Within r²SCAN, Sr4Pd2Al3 [C2/m] is found to have a resistivity times mean free path along worst axis of 42.6 ×10⁻¹⁶ Ω m².